Simulation summary

Crystal  Symmetry  Functional  Result
GdTcSi  P4/nmm  r²SCAN  Gd 5d partial density of states at the Fermi level per eV per Gd atom 0.44; Gd 4f partial density of states at the Fermi level per eV per Gd atom 0.029; Tc 4d partial density of states at the Fermi level per eV per Tc atom 0.74; Si 3p partial density of states at the Fermi level per eV per Si atom 0.20
Rh<sub>2</sub>PdZn<sub>3</sub>  Cmmm  r²SCAN  Rh 4d partial density of states at the Fermi level per eV per Rh atom 0.71; Pd 4d partial density of states at the Fermi level per eV per Pd atom 0.23; Zn 3d partial density of states at the Fermi level per eV per Zn atom 0.015
Y5ZrPt6  Immm  r²SCAN  Y 4d partial density of states at the Fermi level per eV per Y atom 0.64; Zr 4d partial density of states at the Fermi level per eV per Zr atom 0.77; Pt 5d partial density of states at the Fermi level per eV per Pt atom 0.24
Ca<sub>2</sub>LaZn<sub>2</sub>  P4/mbm  r²SCAN  Ca 3d partial density of states at the Fermi level per eV per Ca atom 0.53; La 5d partial density of states at the Fermi level per eV per La atom 1.24; La 4f partial density of states at the Fermi level per eV per La atom 0.16; Zn 3d partial density of states at the Fermi level per eV per Zn atom 0.007
NbPd<sub>5</sub>  R32  r²SCAN  Nb 4d partial density of states at the Fermi level per eV per Nb atom 2.02; Pd 4d partial density of states at the Fermi level per eV per Pd atom 0.54
SrSnBi2  P4/mmm  r2SCAN+rVV10  Sr 4d partial density of states at the Fermi level per eV per Sr atom 0.28; Sn 5s partial density of states at the Fermi level per eV per Sn atom 0.094; Sn 5p partial density of states at the Fermi level per eV per Sn atom 0.63; Bi 6s partial density of states at the Fermi level per eV per Bi atom 0.043; Bi 6p partial density of states at the Fermi level per eV per Bi atom 0.52
YTaCo<sub>2</sub>  P4/mmm  r²SCAN  Y 4d partial density of states at the Fermi level per eV per Y atom 0.45; Ta 5d partial density of states at the Fermi level per eV per Ta atom 0.64; Co 3d partial density of states at the Fermi level per eV per Co atom 0.21
SrCaPtZn  Amm2  r²SCAN  Sr 4d partial density of states at the Fermi level per eV per Sr atom 0.66; Ca 3d partial density of states at the Fermi level per eV per Ca atom 0.43; Pt 5d partial density of states at the Fermi level per eV per Pt atom 0.13; Zn 3d partial density of states at the Fermi level per eV per Zn atom 0.008
BaRhSb  P2<sub>1</sub>/c  r2SCAN+rVV10  Ba 5d partial density of states at the Fermi level per eV per Ba atom 0.16; Rh 4d partial density of states at the Fermi level per eV per Rh atom 0.28; Sb 5s partial density of states at the Fermi level per eV per Sb atom 0.015; Sb 5p partial density of states at the Fermi level per eV per Sb atom 0.24
In<sub>5</sub>Ga<sub>4</sub>Sn  Cm  r²SCAN  In 5s partial density of states at the Fermi level per eV per In atom 0.092; In 5p partial density of states at the Fermi level per eV per In atom 0.27; Ga 4s partial density of states at the Fermi level per eV per Ga atom 0.080; Ga 4p partial density of states at the Fermi level per eV per Ga atom 0.30; Sn 5s partial density of states at the Fermi level per eV per Sn atom 0.064; Sn 5p partial density of states at the Fermi level per eV per Sn atom 0.42
Ce<sub>7</sub>Ni<sub>3</sub>  P6<sub>3</sub>mc  r²SCAN  Ce 5d partial density of states at the Fermi level per eV per Ce atom 0.71; Ce 4f partial density of states at the Fermi level per eV per Ce atom 1.74; Ni 3d partial density of states at the Fermi level per eV per Ni atom 0.26
La3Pt3Ge  C2/m  r²SCAN  La 5d partial density of states at the Fermi level per eV per La atom 0.83; La 4f partial density of states at the Fermi level per eV per La atom 0.10; Pt 5d partial density of states at the Fermi level per eV per Pt atom 0.21; Ge 4s partial density of states at the Fermi level per eV per Ge atom 0.057; Ge 4p partial density of states at the Fermi level per eV per Ge atom 0.77
Sc<sub>2</sub>TiRh<sub>3</sub>  P4/mmm  r²SCAN  Sc 3d partial density of states at the Fermi level per eV per Sc atom 0.37; Ti 3d partial density of states at the Fermi level per eV per Ti atom 1.23; Rh 4d partial density of states at the Fermi level per eV per Rh atom 0.46
VPd<sub>14</sub>Pt  P4/mmm  r²SCAN  V 3d partial density of states at the Fermi level per eV per V atom 1.33; Pd 4d partial density of states at the Fermi level per eV per Pd atom 1.13; Pt 5d partial density of states at the Fermi level per eV per Pt atom 1.30
Sc<sub>4</sub>W<sub>2</sub>Ga<sub>3</sub>C<sub>3</sub>  C2/c  r²SCAN  Sc 3d partial density of states at the Fermi level per eV per Sc atom 0.43; W 5d partial density of states at the Fermi level per eV per W atom 0.65; Ga 4s partial density of states at the Fermi level per eV per Ga atom 0.030; Ga 4p partial density of states at the Fermi level per eV per Ga atom 0.23; C 2p partial density of states at the Fermi level per eV per C atom 0.12
FeCo<sub>3</sub>  I4/mmm  r²SCAN  Fe 3d partial density of states at the Fermi level per eV per Fe atom 0.43; Co 3d partial density of states at the Fermi level per eV per Co atom 0.54
LaYAl2  Imm2  r²SCAN  La 5d partial density of states at the Fermi level per eV per La atom 0.54; La 4f partial density of states at the Fermi level per eV per La atom 0.067; Y 4d partial density of states at the Fermi level per eV per Y atom 0.52; Al 3p partial density of states at the Fermi level per eV per Al atom 0.27
Mg5RuZn6  Cmmm  r²SCAN  Ru 4d partial density of states at the Fermi level per eV per Ru atom 0.87; Zn 3d partial density of states at the Fermi level per eV per Zn atom 0.007
YScCu<sub>2</sub>Ge<sub>2</sub>  P-3m1  r²SCAN  Y 4d partial density of states at the Fermi level per eV per Y atom 0.50; Sc 3d partial density of states at the Fermi level per eV per Sc atom 0.62; Cu 3d partial density of states at the Fermi level per eV per Cu atom 0.088; Ge 4s partial density of states at the Fermi level per eV per Ge atom 0.007; Ge 4p partial density of states at the Fermi level per eV per Ge atom 0.13
lonsdaleite-type Sn  -  r²SCAN  Sn 5s partial density of states at the Fermi level per eV per Sn atom 0.001; Sn 5p partial density of states at the Fermi level per eV per Sn atom 0.019
VCr3Ir4  I4/mmm  r²SCAN  V 3d partial density of states at the Fermi level per eV per V atom 0.94; Cr 3d partial density of states at the Fermi level per eV per Cr atom 0.77; Ir 5d partial density of states at the Fermi level per eV per Ir atom 0.51
Hg2SeS  P-4m2  r2SCAN+rVV10  Hg 5d partial density of states at the Fermi level per eV per Hg atom 0.002; Se 4p partial density of states at the Fermi level per eV per Se atom 0.011; S 3p partial density of states at the Fermi level per eV per S atom 0.008
Ir<sub>2</sub>CuGe  Fm-3m  r²SCAN  Ir 5d partial density of states at the Fermi level per eV per Ir atom 0.38; Cu 3d partial density of states at the Fermi level per eV per Cu atom 0.17; Ge 4s partial density of states at the Fermi level per eV per Ge atom 0.036; Ge 4p partial density of states at the Fermi level per eV per Ge atom 0.085
CaLa<sub>2</sub>YTe<sub>4</sub>  P2/m  r2SCAN+rVV10  Ca 3d partial density of states at the Fermi level per eV per Ca atom 0.25; La 5d partial density of states at the Fermi level per eV per La atom 1.08; La 4f partial density of states at the Fermi level per eV per La atom 0.20; Y 4d partial density of states at the Fermi level per eV per Y atom 0.82; Te 5s partial density of states at the Fermi level per eV per Te atom 0.004; Te 5p partial density of states at the Fermi level per eV per Te atom 0.071